[r2SCAN] CaFe4B4 (space group No. 86): magnetic moment per formula unit = 0.00 μB
[r2SCAN] CsMnFeAs2 (space group No. 66): magnetic moment per formula unit = 0.00 μB
[r2SCAN+U+rVV10] CoOF (space group No. 11): magnetic moment per formula unit = 0.00 μB
[r2SCAN+rVV10] KRu4Ga2As2 (space group No. 139) (remark: the magnetic order is undecided): magnetic moment per formula unit = 1.38 μB